Computed values

Compound  Symmetry  Case  Method  Remark  Result  experiment
CrO3  Ama2  -  r²SCAN+rVV10  -  ΔHf -1.66 eV/atom  formation enthalpy -578 kJ/mol (298 K)
PtK2As2  No. 63  -  r²SCAN and r²SCAN+rVV10  -  low-frequency dielectric constant 12.9  -
Sn2AlGaBa3  No. 44  -  r2SCAN  -  second-order elastic constant C11 78.2 GPa; second-order elastic constant C12 15.3 GPa; second-order elastic constant C13 17.1 GPa; second-order elastic constant C22 60.9 GPa; second-order elastic constant C23 19.1 GPa; second-order elastic constant C33 61.9 GPa  -
W3CoB3  Cmcm  -  r2SCAN  -  unscreened plasma frequency 3.06 eV; root-mean-square Fermi velocity 3.05 ×10⁵ m/s; ρ0λ product 18.0 ×10⁻¹⁶ Ω m²; minimum plasma frequency 2.66 eV; largest principal plasma frequency 3.41 eV; ρ0λ along the best axis 14.3 ×10⁻¹⁶ Ω m²  -
Sr2OCN2  No. 166  -  AFQMC on cohesion (with the RPA's size correction)  -  cohesive energy from auxiliary-field quantum Monte Carlo 5.468 eV/atom; fraction of the cohesive energy due to electron correlation 37 %  -
ZnCdO2  No. 115  mobile holes (h⁺)  HSE06+SOC  -  S at carrier concentration 1e+18 cm⁻³ and T = 900 K 795 μV K⁻¹; S at carrier concentration 1e+19 cm⁻³ and T = 900 K 598 μV K⁻¹; S at carrier concentration 1e+20 cm⁻³ and T = 900 K 402 μV K⁻¹; S at carrier concentration 1e+21 cm⁻³ and T = 900 K 220 μV K⁻¹  -
Ag2RhCl6  R-3  -  HSE06  -  largest absolute integrated magnetization in any Ag atomic sphere 0.15 μ_B; largest absolute integrated magnetization in any Rh atomic sphere 0.12 μ_B  -
AgTi  No. 123  -  LDA  -  wavenumber of the lowest-lying optical phonon at the Brillouin zone centre (negative if imaginary) 169.6 cm-1  -
PtAu2Sn8  C2/m  -  r2SCAN  -  bare Drude plasma energy 5.45 eV; lowest of the three principal unscreened plasma energies 4.86 eV; lowest bulk plasmon energy 12.66 eV; plasmonic figure of merit −ε′/ε″ at 633 nm 0.91; solar absorptance αs (opaque) 23 %; luminous transmittance T_lum for a 10 nm thin film 14 %  -
CsGeBr2F  No. 8  -  r²SCAN+rVV10  -  absolute value of eQV_zz/h at the germanium nucleus 63.3 MHz; highest pure quadrupole resonance frequency of germanium 10.6 MHz; EFG tensor eigenvalue Vzz for Br 23.4 ×10²¹ V/m²; EFG asymmetry parameter η at the Br site 0.12; absolute value of eQV_zz/h at the bromine nucleus 175 MHz; highest pure quadrupole resonance frequency of bromine 87.6 MHz  -
P42/mnm MoO2(100) on P-3m1 HfS2(0001)  -  -  r²SCAN+rVV10 with HSE06 band edges  this method failed a lab check: a barrier's change between two metals on one substrate  barrier height ΦBn 0.65 eV; barrier height ΦBp 1.19 eV  -
C18H12N2NiS2  No. 14  -  r²SCAN+rVV10  -  computed direct gap Eg^dir 1.19 eV  -
HfCrCN  No. 8  neutral vacancy on the Cr sublattice, 32-atom cell, from the pure elements  r2SCAN  -  E_form 4.51 eV  -
SnS2  No. 137  -  r²SCAN+rVV10  -  shear modulus 15 GPa; Young modulus 38 GPa  -
Zn5Rh8B4  No. 65  -  r²SCAN+SOC  The undoped crystal's own electrons and holes change the coefficient by 10 μV/K or more up to 10²¹ per cm³ at 300 K, up to 10²¹ at 600 K and up to 10²¹ at 900 K, and the second set's often at heavier doping and lower temperature too. Those values hang on the overlap, and on giving electrons and holes the same relaxation time. r2SCAN can close a real gap  intrinsic thermopower at 300 K 3 μV K⁻¹; intrinsic thermopower at 600 K 7 μV K⁻¹; intrinsic thermopower at 900 K 9 μV K⁻¹  -
Nb3Ga2  P4/mbm  -  r2SCAN  -  rms atomic displacement of niobium per Cartesian direction at 0 K 0.034 angstrom; rms atomic displacement of gallium per Cartesian direction at 0 K 0.036 angstrom  -